Computed values

Q: What does DFT-r2SCAN give for orthorhombic Pt2SrGe (Pnma)?
A: The plasma frequency is 3.57 eV, the root mean square (RMS) electron velocity on the Fermi surface is 5.20 ×10⁵ m/s, the bulk resistivity × electron mean free path is 21.3 ×10⁻¹⁶ Ω m², the ħω_p,min is 2.89 eV, the largest principal value of ω_p is 4.45 eV and the resistivity–mean free path product along the best axis is 14.0 ×10⁻¹⁶ Ω m².